Compound & Symmetry & Case & Theory & Remark & Result \\
\hline
beta-Si3N4 & No. 176 & substitutional C on the Si site & DD-RSH-CAM & - & (−1/−2) CTL above the VBM 5.03 eV; (−1/−2) CTL below the CBM 1.89 eV \\
non-crystalline Ti56Ta18Si14Zr12 & - & - & r²SCAN & a learned potential made the glass; some cells are partly ordered; this method failed its lab check & thermal conductivity κ at 600 K 9.04 W/mK \\
rhombohedral SrNiTi(PO4)3 & No. 146 & - & r2SCAN+U shifted to the HSE06 gap & - & theoretical absorption onset relative to the band gap 0.00 eV; lowest photon energy with direct absorption coefficient α_dir ≥ 10 μm⁻¹ 1.10 eV; direct absorption coefficient at 589 nm 6.4 per μm; theoretical maximum power conversion efficiency of a 0.5 μm thick solar cell from direct absorption 32.3 % \\
rhombohedral TaNbAuC & No. 160 & - & r²SCAN & - & C 2p electron count per atom (filled states) 3.2; C 2p-band center vs. EF (occupied states) -4.95 eV \\
monoclinic C4H10BrNO & No. 14 & - & r2SCAN+rVV10 & - & mean Bader atomic volume of carbon 7.7 Å³; mean Bader atomic volume of hydrogen 5.6 Å³; mean Bader atomic volume of oxygen 13.4 Å³; mean Bader atomic volume of nitrogen 10.2 Å³; mean Bader atomic volume of bromine 41.8 Å³ \\
tetragonal YPtZnAl2 & No. 107 & neutral interstitial H, 25-atom cell & vdW-DF2 & - & electronic DOS in a window of about ±0.4 eV centered on the Fermi energy 0.474 states/eV per atom \\
rhombohedral Na6PuO6 & No. 148 & - & r2SCAN+U & - & magnetization M 0.15 μ_B/atom \\
orthorhombic Rb2CrAs2 & No. 72 & - & HSE & - & theoretical bandgap Eg for a single spin orientation 2.95 eV \\